Calculated properties

compound & symmetry & theory & remark & total spin moment per formula unit [μB] \\
\hline
lacunar spinel V4AlS8 & No. 216 & DFT (LDA) & - & 0.00 \\
TaNi2MgO6 & No. 146 & DFT-r2SCAN & another spin order may be lower & 3.0 \\
Co2Sr3O5Cl2 & No. 71 & r2SCAN+U+rVV10 & - & 0.00 \\
Al2Co2S5 & No. 7 & r2SCAN+rVV10 & - & 0.00 \\
CrAu2O2 & No. 164 & HISS & doubtful: the k-mesh, or the interpolation on it, may be too coarse; another spin order may be lower & 2.99 \\
SnPdMgLi & No. 216 & DFT-r2SCAN & - & 0.00 \\
In2AgSc & No. 123 & DFT-r2SCAN & - & 0.00 \\
Fe3Mn & No. 65 & DFT-PBE & another spin order may be lower & 7.29 \\
Mo5Ta6Ti & No. 65 & DFT-r2SCAN & - & 0.66 \\
ReCrO4 & No. 109 & r2SCAN+U & the magnetic order is undecided & 1.00 \\
rhenium ditelluride & No. 164 & DFT (LDA) & another spin order may be lower & 0.98 \\
VBaF6 & No. 148 & DFT-HSE06 & another spin order may be lower & 1.00 \\
Li2TiCrS4 & P2/m & optB86b-vdW & doubtful & 2.07 \\
TiMgN2 & No. 166 & DFT-PBEsol & - & 0.00 \\
α′-FeCo & - & SCAN & - & 4.79 \\
MnTi4Sb2 & No. 140 & DFT-r2SCAN & - & 0.9 \\
FePd2Au & I4/mmm & DFT-r2SCAN & - & 3.95 \\
MoTiLaSrO6 & No. 4 & DFT-r2SCAN & - & 0.00 \\
BeAgLiF4 & No. 82 & r2SCAN+rVV10 & - & 0.00 \\
CuAlSi2N4 & I-4 & DFT-r2SCAN & - & 0.00 \\
WNiF6 & No. 148 & DFT (LDA) & - & 0.00 \\
NpCsO4 & No. 123 & DFT-r2SCAN & - & 0.00 \\
VNa2S2F & No. 12 & DFT (LDA) & - & 0.00 \\
V4GaS8 & No. 216 & optB88-vdW & - & 5.00 \\